Computed values

According to DFT (PBEsol), wurtzite GaP [P63mc] has a unit cell volume (Z = 2) of 80.39 Å³.
According to r²SCAN+SOC, HfTi2C (hafnium titanium carbide) [Cmmm, No. 65] has a unit cell volume (Z = 2) of 124.8 Å³.
According to PET-OMat-S (machine-learned potential), VCu3 [P63/mmc] has a volume of the unit cell (Z = 2) of 99.98 Å³.
At the r2SCAN meta-GGA level, CuSrPF [P4/nmm, No. 129] shows a unit cell volume (8 atoms) of 137.0 Å³ and a volume per atom of 17.13 Å³.
At the SevenNet-0 (machine-learned potential) level, NiSi (nickel silicide) [Pmmn, No. 59] (remark: doubtful: it relaxed to a cell whose proportions differ from the given one's by over 8%) shows a cell volume (Z = 2) of 46.72 Å³.
At the r²SCAN+rVV10 level, Na2Y2UTe6 (sodium yttrium uranium telluride) [C2/m, No. 12] shows a conventional cell volume (Z = 2) of 739.9 Å³.
At the DFT-LDA level, Hf4AlGeC2 [P-6m2] shows a conventional cell volume of 124.5 Å³ and a number of formula units Z of 1.
At the r2SCAN meta-GGA level, TiNi6Bi [P4/mmm] shows a conventional cell volume (8 atoms) of 100.1 Å³ and a volume per atom of 12.52 Å³.
At the r²SCAN+rVV10 level, GaS2 (gallium sulfide) [P21, No. 4] shows a unit-cell volume of 287.3 Å³ and a number of formula units Z of 4.
At the DFT (PBE) level, LaPtSi3 (lanthanum platinum silicide) [I4mm, No. 107] shows a conventional cell volume of 185.4 Å³ and a number of formula units Z of 2.
According to DFT (PBEsol), TiNb2WN4 (titanium niobium tungsten nitride) [P3m1, No. 156] has a cell volume of 81.65 Å³ and a number of formula units Z of 1.
According to r2SCAN meta-GGA, Na4SnO3 (sodium tin oxide) [Cc, No. 9] has a cell volume V (Z = 4) of 527.3 Å³.
According to r2SCAN meta-GGA, Ga2AsSb [P3m1] has a unit cell volume of 206.4 Å³ and a number of formula units Z of 2.
At the DFT (PBE) level, Hf2SiN4 [Cc, No. 9] shows a conventional cell volume (Z = 4) of 328.8 Å³.
At the MACE-MPA-0 (machine-learned potential) level, NbTe4 (niobium telluride) [P4/mcc, No. 124] shows a cell volume V of 294.7 Å³ and a number of formula units Z of 2.
According to optB88-vdW, CdZn2SeTe2 [P2] has a unit cell volume of 162.6 Å³ and a number of atoms in the cell of 6.